Computed values

| formula | symmetry | method | formation energy [eV/atom] |
|---|---|---|---|
| La3SbAs2 | Immm, #71 | r2SCAN+SOC | -1.72 |